{"compound": "Al4Cu3Ni", "space_group": "#65", "method": "MACE-MPA-0 (machine-learned potential)", "remark": "doubtful: it relaxed to a cell whose proportions differ from the given one's by over 8%", "volume per atom [A^3/atom]": 12.9}
{"compound": "Cd3MgSe2Te2", "space_group": "#35", "method": "HSE06", "calculated band-gap energy [eV]": 1.74}
{"compound": "Zr2Ti3Sn4", "space_group": "P21/c", "method": "r2SCAN", "plasma frequency [eV]": 2.13, "RMS Fermi velocity [×10⁵ m/s]": 2.25, "product of resistivity and mean free path [×10⁻¹⁶ Ω m²]": 26.3, "lowest plasma frequency ωp [eV]": 1.77, "ωp,max [eV]": 2.35, "ρλ product along the best axis [×10⁻¹⁶ Ω m²]": 21.9}
{"compound": "RuFe3Sc2", "space_group": "#194", "method": "r2SCAN", "mean atoms-in-molecules (AIM) charge on Sc [e]": 1.48, "mean atoms-in-molecules (AIM) charge on Fe [e]": -0.48, "mean atoms-in-molecules (AIM) charge on Ru [e]": -1.52}
{"compound": "Cs6H5F", "space_group": "#12", "method": "HSE06", "calculated smallest direct gap [eV]": 3.52, "calculated band gap in the presence of spin-orbit coupling [eV]": 3.52}
{"compound": "Cs4Mg3H10", "space_group": "Cmce", "method": "r2SCAN", "upper limit of the phonon spectrum [cm⁻¹]": 1267, "⟨ωph⟩ [cm⁻¹]": 536, "TD derived from the average phonon frequency [K]": 1028, "largest phonon band gap [cm⁻¹]": 113, "zero-point energy [meV/atom]": 99.7, "specific heat at constant volume at 298 K [kJ/(kg K)]": 0.412}
{"compound": "silicon ditelluride", "space_group": "#122", "method": "r²SCAN+rVV10", "calculated density [g cm⁻³]": 4.73, "signed distance to the hull of all other phases (positive above) [meV/atom]": 3, "cohesive energy Ec [eV atom⁻¹]": 3.35, "experimental value": "SiTe2 (CdI2 type, P-3m1): density = 4.39 g/cm³ (pycnometry)"}
{"compound": "Ac3Si2S8I", "space_group": "#15", "system": "S(Si)", "method": "r²SCAN+rVV10 with HSE06 band edges", "remark": "further charges may be stable", "luminescence band width at 300 K for capture of an electron by the defect with charge -1 [eV]": 0.51}
{"compound": "AlZnCdSbTe2", "space_group": "#8", "method": "DD-r²SCANH with spin-orbit coupling", "DD-r²SCANH Eg(min. direct) − Eg(fundamental) [eV]": 0.00}
{"compound": "iridarsenite (IrAs2)", "space_group": "P21/c", "method": "r²SCAN with spin–orbit coupling", "remark": "The undoped crystal's own electrons and holes change the coefficient by 10 μV/K or more up to 10¹⁸ per cm³ at 900 K, and the second set's often at heavier doping and lower temperature too. Those values hang on the gap, and on giving electrons and holes the same relaxation time. r2SCAN usually makes a gap too narrow. HSE06 gives these bands a gap of 1.28 eV", "intrinsic conductivity per unit relaxation time (σ/τ) at T = 600 K [×10¹⁸ per Ω m s]": 0.0015, "intrinsic conductivity per unit relaxation time (σ/τ) at T = 900 K [×10¹⁸ per Ω m s]": 0.055}
{"compound": "Al3InAs4", "space_group": "#215", "system": "vanadium at the In position", "method": "r²SCAN with HSE06 band edges", "zero-phonon line for hole capture in charge state -1 [eV]": 1.69, "Franck–Condon shift for hole capture at charge -1 [eV]": 0.16, "average phonon energy for hole capture in charge state -1 [meV]": 28, "lower-bound estimate of the Huang–Rhys parameter S for hole trapping in charge state -1": 5.5, "classical NMP hole-capture barrier (initial charge state -1) [eV]": 3.80, "emission maximum assuming radiative hole capture by a center of charge -1 [eV]": 1.54}
{"compound": "Ba3CoC3N3", "space_group": "#176", "system": "electrons as charge carriers", "method": "r²SCAN with spin–orbit coupling", "remark": "The undoped crystal's own electrons and holes change the coefficient by 10 μV/K or more up to 10¹⁸ per cm³ at 600 K and up to 10¹⁹ at 900 K, and the second set's often at heavier doping and lower temperature too. Those values hang on the gap, and on giving electrons and holes the same relaxation time. r2SCAN usually makes a gap too narrow. HSE06 gives these bands a gap of 1.18 eV", "peak τ-scaled power factor σS²/τ at 300 K [×10¹⁰ W/(m K² s)]": 3.9, "peak τ-scaled power factor σS²/τ at 600 K [×10¹⁰ W/(m K² s)]": 9.7, "peak τ-scaled power factor σS²/τ at 900 K [×10¹⁰ W/(m K² s)]": 17}
{"compound": "GdCsSeS", "space_group": "#187", "method": "r²SCAN+rVV10", "electron density-of-states effective mass [m_0]": 1.0, "conduction-band effective DOS at 300 K [cm^-3]": 2.5e+19, "splitting between the lowest CB and the next like-spin CB [eV]": 0.00, "hole effective mass [m_0]": 1.2, "hole DOS effective mass [m_0]": 3.4, "effective density of states in the valence band at 300 K [cm^-3]": 1.6e+20}
{"compound": "CuMg2Ba2P3", "space_group": "#194", "method": "r2SCAN", "splitting of the top two valence bands [eV]": 0.00}
{"compound": "Ti3PN", "space_group": "#63", "method": "r2SCAN", "ε2 at 3 eV excluding the intraband (Drude) term": 12, "ε2 at 5 eV excluding the intraband (Drude) term": 10}
{"compound": "HgCdTe2", "space_group": "I-42d", "method": "r²SCAN+rVV10", "average electron effective mass [m_0]": 0.04}